Calculated properties

## monoclinic ZnSrB₂O₅ in C2, #5
r²SCAN, of the electrons alone, at long wavelengths results
birefringence: 0.115
refractive index: 1.697

## monoclinic ErNa₂KI₆ in C2, #5
r²SCAN, of the electrons alone, at long wavelengths results
birefringence: 0.014
refractive index: 1.838

## double perovskite barium erbium niobate
r²SCAN0, of the electrons alone, at long wavelengths results
birefringence: 0.000
refractive index: 2.005

## cubic HfCu₄Te₄ in P4̄3m, #215
r²SCAN, of the electrons alone, at long wavelengths results
birefringence: 0.000
refractive index: 3.070

## GaZr2NbO8 in I-42m
r²SCAN, of the electrons alone, at long wavelengths results
birefringence: 0.068
refractive index: 2.323

## CaTa2O6 in Pnma
r²SCANh, of the electrons alone, at long wavelengths results
birefringence: 0.161
refractive index: 2.081

## orthorhombic GaDy₃O₆ in Cmc2₁, #36
r²SCAN0, of the electrons alone, at long wavelengths results
birefringence: 0.032
refractive index: 1.886

## NaTaO3 in R-3c
r²SCANh, of the electrons alone, at long wavelengths results
birefringence: 0.013
refractive index: 2.111

## trigonal SnTi₂O₆ in P3̄1m, #162
r²SCAN, of the electrons alone, at long wavelengths results
birefringence: 0.273
refractive index: 2.378